Simulation summary

- HgZnSe2 (Pnma): HSE06 calculated direct gap E_g^dir 1.21 eV, calculated E_gap with SO coupling 1.19 eV, calculated lowest direct energy gap with spin–orbit effects 1.19 eV
- monoclinic Sr₂Hg(BO₃)₂ (C2/m, #12): r2SCAN energy offset between the first and second valence bands 0.51 eV